Crystal, Space group, Theory, Result
hexagonal CaZn₃Cu₂, P6/mmm, r2SCAN, unit-cell volume (6 atoms) 97.10 Å³
orthorhombic AgHg₂BSe₂S₂, Pmn2₁, PET-MAD-S 1.6 (machine-learned potential), unit cell volume (16 atoms) 359.2 Å³
tetragonal KNa₄CuO₂Se, P4/mmm, mBEEF, unit cell volume 186.8 Å³; number of formula units Z 1
B2PN, Pmc21, GFN1-xTB (tight binding), unit cell volume (Z = 2) 70.36 Å³; volume per atom 8.795 Å³
cubic TiNi₂In, Fm3̄m, r2SCAN, unit cell volume 223.8 Å³; number of formula units Z 4
orthorhombic FeGa₂Sn, C222₁, r2SCAN, volume of the conventional unit cell (Z = 16) 1158 Å³
monoclinic Co₂InSb, P2₁, PBE, unit cell volume (Z = 2) 133.7 Å³
C15 ZrCr₂, Fd3̄m, PBE+D3, cell volume 352.3 Å³; number of atoms in the cell 24
monoclinic Zr₃TaSe₈, C2/m, r²SCAN+rVV10, volume of the unit cell (24 atoms) 604.9 Å³
trigonal SrCuAlSi₂S₇, P3₁, r2SCAN, unit cell volume 788.8 Å³; number of atoms in the cell 36
cubic AuIn₂, Fm3̄m, PBE, volume of the unit cell (Z = 4) 301.8 Å³; volume per atom 25.15 Å³
Sr3Zn2Sn2, Immm, PBEsol, unit cell volume 420.3 Å³; number of atoms in the cell 14; volume per atom 30.02 Å³
HfNiCu4, F-43m, r2SCAN, cell volume 306.7 Å³; number of atoms in the cell 24
monoclinic Ge₂BiSb₃Te₈, Cm, PBEsol, conventional cell volume (28 atoms) 893.2 Å³; volume per atom 31.90 Å³
cubic HgPd₂Ag, Fm3̄m, PBEsol, unit-cell volume 259.8 Å³; number of atoms in the cell 16
hexagonal GeO₂, P6₃/mmc, MACE-MPA-0 (machine-learned potential), unit cell volume (Z = 4) 256.3 Å³